Calculated properties

DFT (r2SCAN) run on NaCuSe (P4/nmm) finished: volume of the unit cell = 111.6 Å³, number of formula units Z = 2
r²SCAN+U run on NiP₄O₁₁ (P2₁/c) finished: volume of the unit cell = 832.0 Å³, number of formula units Z = 4
MACE-MPA-0+D3(BJ) (machine-learned potential) run on zincblende MgO finished: volume of the unit cell (Z = 4) = 95.04 Å³
DFT (r2SCAN) run on ZrAgSi2 (P4/nmm) finished: volume of the unit cell = 136.0 Å³, number of formula units Z = 2
DFT-PBEsol run on Ba₂Mo₃As₃ (P6̄m2) finished: volume of the unit cell = 373.6 Å³, number of atoms in the cell = 16
DFT-PBE run on Sb₃AgSn (Cm) finished: volume of the unit cell (10 atoms) = 263.0 Å³
HSEsol run on LuZrSi₂ (Amm2) finished: volume of the unit cell (Z = 2) = 145.9 Å³, volume per atom = 18.24 Å³
DFT-PBEsol run on Ti₂TcH₂ (I4/mmm) finished: volume of the unit cell = 100.0 Å³, number of atoms in the cell = 10
DFT-PBEsol run on LaNbSi3 (P63/mmc) finished: volume of the unit cell (10 atoms) = 189.9 Å³
DFT (r2SCAN) run on TaPd₆Sn (P4/mmm) finished: volume of the unit cell = 125.0 Å³, number of formula units Z = 1
PET-OMat-S (machine-learned potential) run on BaCaPb₄ (Pnma) finished: volume of the unit cell = 832.8 Å³, number of formula units Z = 4
HSE06+D3 run on NaSc(TeO₃)₂ (R3) finished: volume of the unit cell (hexagonal axes) = 458.4 Å³, number of formula units Z = 3, volume per atom = 15.28 Å³
PET-OMat-S (machine-learned potential) run on NaNCO (R3m) finished: volume of the unit cell (hexagonal axes, Z = 3) = 177.9 Å³, volume per atom = 14.83 Å³
DFT (r2SCAN) run on V₄Cr₃Ir (P4/mmm) finished: volume of the unit cell = 103.6 Å³, number of formula units Z = 1
DFT (r2SCAN) run on Sr₂AuIn₅ (Cmcm) finished: volume of the unit cell = 900.5 Å³, number of formula units Z = 4, volume per atom = 28.14 Å³
DFT-PBEsol run on RhPtCuAl (Pmmm) finished: volume of the unit cell (Z = 1) = 52.73 Å³